r2SCAN+SOC predicts that ThMn12-type Fe12Zr in I4/mmm has a total spin magnetisation (μ₀M_spin) of 2.10 T.
DFT-LDA predicts that SnGaAlI6 in R3 (under uniaxial strain of +1% in the [1-100] direction) has an average volume per atom of 36.0 Å³ per atom.